At the r2SCAN meta-GGA level, the zirconium germanide Zr$_5$Ge$_3$ (I4/mcm) shows a ρ of 7.13 g/cc, an energy of cohesion of 5.83 eV per atom and an electronic density of states at the Fermi level N(E$_F$) of 0.496 per eV per atom. Experiment gives Zr5Ge3 (Mn5Si3 type, P63/mcm) a density of 7.29 g/cm³ (x-ray density).
At the r2SCAN meta-GGA level, the Sc-Zr-Sn compound Sc$_3$ZrSn$_2$ (Cmmm) shows a calculated bandgap of 0.00 eV.
At the r2SCAN+SOC level, holes in CaTe2O5 (P21/c) (remark: The holes are so heavy that they may hop rather than move in bands, which the calculation assumes) shows a 900 K Seebeck coefficient when doped to 1e+18 carriers per cubic centimeter of 796 μV/K, a 900 K Seebeck coefficient when doped to 1e+19 carriers per cubic centimeter of 598 μV/K, a 900 K Seebeck coefficient when doped to 1e+20 carriers per cubic centimeter of 399 μV/K and a 900 K Seebeck coefficient when doped to 1e+21 carriers per cubic centimeter of 204 μV/K.
At the r2SCAN+U level, the strontium nickel indium oxide Sr$_3$NiInO$_6$ (C2/c) shows an n-type DOS effective mass of 4.3 mₑ, a CB effective density of states at 300 K of 2.2e+20 cm⁻³, an energy separation to the next conduction band of the same spin of 0.00 eV, an energy offset to the CBM of the other spin channel of 1.57 eV, a m$_h$* of 3.9 mₑ and a hole density-of-states effective mass of 4.3 mₑ.
According to r2SCAN meta-GGA, CaMgAu4Zn2 (R-3m) has an elastic stiffness constant C$_{11}$ of 144 GPa, an elastic stiffness constant C$_{12}$ of 76.7 GPa, an elastic stiffness constant C$_{13}$ of 53.6 GPa, an elastic stiffness constant C$_{33}$ of 66.2 GPa, an elastic stiffness constant C$_{44}$ of 24.1 GPa and an elastic stiffness constant C$_{14}$ of -18.3 GPa.
According to r2SCAN meta-GGA, the lanthanum gold aluminum germanide LaAu$_2$Al$_4$Ge (P4/nmm) has a rigidity modulus of 56.8 GPa, a Young's modulus of 145 GPa, a Poisson's ratio (μ) of 0.27, a ρ of 7.59 g/cc, a bulk modulus under hydrostatic loading of 105 GPa and an elastic anisotropy index Aᵁ of 0.24.
According to r2SCAN+rVV10, the cesium sodium niobium bromide CsNaNbBr$_6$ (P-31c) has an effective density of states for holes at T = 300 K of 1.3e+20 cm⁻³, a valence-band separation E$_{v1}$ − E$_{v2}$ within the VBM spin channel of 0.00 eV and an energy separation between the spin-up and spin-down valence-band maxima of 1.85 eV.
At the r2SCAN+rVV10 level, the potassium lead bismuth chloride KPb$_2$BiCl$_8$ (P2/m) shows an average QTAIM atomic volume of K of 20.9 Å^3, an average QTAIM atomic volume of Pb of 24.8 Å^3, an average QTAIM atomic volume of Bi of 20.4 Å^3 and an average QTAIM atomic volume of Cl of 34.8 Å^3.
At the HSE06+BSE level, NaHSe (sodium hydrogen selenide) (Ama2) shows an exciton binding energy (lowest direct state) of 0.758 eV, a photon energy of the first optically allowed exciton resonance of 2.606 eV, a power reflection coefficient at 589 nm of 13.54 % and a refractive index at a wavelength of 589 nm of 2.164.
According to HSE06+D3(BJ), BiSbSeTe$_2$ (P2/m) (+1.5% axial strain along [010] at fixed cross-section) has a calculated E$_g$ (direct) of 0.189 eV, a strain-induced change in total energy of 1.946 meV/atom and a uniaxial stress σ (positive in tension) of 1.376 GPa.
According to r2SCAN with HSE06 band edges, interstitial N (N$_{i}$) in Ga$_{27}$As$_{26}$N (P1) has a number of unpaired spins in charge state +1 of 2, a number of unpaired spins in charge state 0 of 1 and a number of unpaired spins in charge state -1 of 0.00.
At the r2SCAN+rVV10 level, the (111) surface of lanthanum aluminum oxide La$_3$AlO (Pm-3m) (terminated by a half-occupied layer of O over La$_3$Al) shows an E$_{surf}$ of 1.22 J/m2.
According to r2SCAN meta-GGA, BaNiCuSi (P-3m1) has a distance between the nearest copper and silicon atoms of 2.39 Å, a distance between the nearest nickel and silicon atoms of 2.39 Å and a distance between the nearest barium and nickel atoms of 3.08 Å.
At the HSE06 hybrid DFT level, the C-vacancy pair (C$_{O}$–V$_{O}$) in α-quartz silica (remark: C_O–v_O(+1) has rearranged away from the named sites) shows a binding energy of the complex for (C$_{O}$-V$_{O}$)$^{•}$ from C$_{O}^{•}$ + V$_{O}^{×}$ (isolated defects minus complex) of 3.03 eV.
At the GGA-PBEsol level, wurtz-stannite Ag$_2$ZnSiS$_4$ shows a bulk modulus K of 71 GPa.
According to HSE06 hybrid DFT, C$_{11}$H$_{13}$FO$_4$ (C2) has a calculated minimum direct energy gap of 5.19 eV and a calculated band gap in the presence of spin-orbit coupling of 5.18 eV.
According to r2SCAN+rVV10, the manganese palladium telluride MnPdTe$_4$ (C2/m) has a distance between the nearest palladium and tellurium atoms of 2.71 Å and a distance between the nearest manganese and tellurium atoms of 2.72 Å.
According to MGGAC, V5Cr4 (I4/mmm) has an average DOS within approximately ±0.2 eV of the Fermi level of 0.977 states/eV per atom.
According to r2SCAN meta-GGA, the Ag-Sn compound Ag$_3$Sn (Cmcm) has a bulk modulus K of 89 GPa.
At the r2SCAN meta-GGA level, Hf4SnPN2 (P-6m2) shows an interband part of Im ε(ω) at a photon energy of 0.5 eV of 56, an interband part of Im ε(ω) at a photon energy of 0.75 eV of 39, an interband part of Im ε(ω) at a photon energy of 1 eV of 27, an interband part of Im ε(ω) at a photon energy of 1.25 eV of 26, an interband part of Im ε(ω) at a photon energy of 1.5 eV of 24 and an interband part of Im ε(ω) at a photon energy of 2 eV of 21.
At the PBEsol with the coupling to phonons level, the scandium zirconium nitride Sc$_2$ZrN$_3$ (Immm) shows an electronic specific heat coefficient γ of 3.56 mJ/(mol K²).
At the r2SCAN meta-GGA level, IrPSe (P2$_1$3) shows an electron effective mass m* of 0.68 mₑ.
According to TPSS, the iridium silicide Ir$_2$Si (Fm-3m) (remark: doubtful: it includes the strain energy of another functional's geometry) has an enthalpy of formation of -0.43 eV per atom.
At the r2SCANh level, LaAsTe (Pnma) shows a calculated bandgap of 0.54 eV.
At the r2SCAN+rVV10 level, CCl$_2$F$_2$ (CFC-12) (Fdd2) shows an electron effective mass m* of 3.20 mₑ.
At the LAK level, GeSiO$_4$ (I4$_1$md) (uniaxial [110] strain of -1%) shows a calculated E$_g$ (direct) of 4.443 eV.
According to r2SCAN meta-GGA, BaSrCd2O2S2 (P3m1) has a distance to the convex hull of 7 meV/atom, an energy of cohesion of 4.09 eV per atom and a ρ of 4.98 g/cc.
At the r2SCAN meta-GGA level, ZrNiP2 (P4/nmm) shows a V/N of 14.5 A^3/atom.
At the r2SCAN meta-GGA level, amorphous Ni72Pt28 (remark: a learned potential made the glass) shows a vibrational specific heat (harmonic, T = 100 K) of 0.163 J/(g K), a vibrational specific heat (harmonic, T = 150 K) of 0.205 J/(g K), a vibrational specific heat (harmonic, T = 200 K) of 0.225 J/(g K), a vibrational specific heat (harmonic, T = 250 K) of 0.236 J/(g K), a vibrational specific heat (harmonic, T = 300 K) of 0.242 J/(g K) and a vibrational specific heat (harmonic, T = 400 K) of 0.248 J/(g K).
At the r2SCAN+rVV10 level, BaMnS2 (Cmcm) shows a rigidity modulus of 23.9 GPa, a Young's modulus of 62.2 GPa, a Poisson's ratio (μ) of 0.30, a ρ of 4.27 g/cc, a bulk modulus under hydrostatic loading of 50.0 GPa and an elastic anisotropy index Aᵁ of 1.6. As measured, BaMnS2 (SrZnO2 type, Pnma) has a density of 4.19 g/cm³ (X-ray diffraction).
At the r2SCAN meta-GGA level, the 121Sb Mössbauer spectrum of iron rhodium antimonide FeRh$_3$Sb$_8$ (P2/m) shows an average isomer shift relative to InSb of -0.41 mm/s.
According to r2SCAN meta-GGA, the Sc-Ni-Al compound ScNi$_4$Al$_3$ (R-3m) has an elastic stiffness constant C$_{11}$ of 272 GPa, an elastic stiffness constant C$_{12}$ of 109 GPa, an elastic stiffness constant C$_{13}$ of 99.1 GPa, an elastic stiffness constant C$_{33}$ of 231 GPa, an elastic stiffness constant C$_{44}$ of 65.8 GPa and an elastic stiffness constant C$_{14}$ of -30.4 GPa.